DFT results

| Crystal | Space group | Theory | Result |
|---|---|---|---|
| rock-salt SrTe | Fm-3m | r²SCAN+rVV10 | unit cell volume (Z = 4) 296.2 Å³ |
| Na4Ga3Ge | Pmm2 | PET-OMAD-S (machine-learned potential) | unit cell volume 205.7 Å³; number of atoms in the cell 8; volume per atom 25.71 Å³ |